First-principles data

C5H3CuN5O2 (No. 15) by r2SCAN+rVV10 -> conventional cell volume 1400 Å³, number of formula units Z 8
TiZr2HfO8 (No. 38) by DFT-PBE -> volume of the unit cell 269.1 Å³, number of formula units Z 2, volume per atom 11.21 Å³
RhFrF6 (No. 148) by DFT-PBEsol (remark: doubtful: two programs disagree under PBEsol) -> conventional cell volume (hexagonal axes, 24 atoms) 444.2 Å³
W3VGe4Si4 (No. 44) by MACE-MPA-0 (machine-learned potential) -> unit-cell volume (Z = 2) 341.0 Å³
CoAl2Ru (No. 225) by PET-OMat-S (machine-learned potential) -> unit cell volume (16 atoms) 202.3 Å³
Mo2VN3 (No. 31) by DFT-r2SCAN -> unit-cell volume (Z = 2) 114.1 Å³, volume per atom 9.510 Å³
Ga2Si2O7 (C2/m) by DFT-r2SCAN -> unit-cell volume 229.1 Å³, number of atoms in the cell 22
GeSiS4 (No. 82) by DFT-r2SCAN -> unit cell volume 279.4 Å³, number of formula units Z 2
Al4Ni3Rh (No. 123) by rev-vdW-DF2 -> conventional cell volume (8 atoms) 98.64 Å³
Pb4SSe2Te (No. 25) by WC -> conventional cell volume 236.8 Å³, number of formula units Z 1
TiGeSi (No. 43) by DFT-PBE -> cell volume (24 atoms) 363.5 Å³
Cu4Co3 (No. 107) by PET-OMat-S (machine-learned potential) -> unit cell volume 159.8 Å³, number of formula units Z 2
Au4Mg4Ca3 (No. 71) by DFT-r2SCAN -> unit cell volume (22 atoms) 504.9 Å³
BiZr2As (No. 166) by AM05 -> volume of the conventional unit cell (hexagonal axes) 274.4 Å³, number of formula units Z 3, volume per atom 22.87 Å³
CdGa2S4 (Fd-3m) by DFT-PBEsol -> cell volume (Z = 8) 1118 Å³
Li2HfN2 (P-3m1) by DFT-r2SCAN -> unit-cell volume 49.45 Å³, number of atoms in the cell 5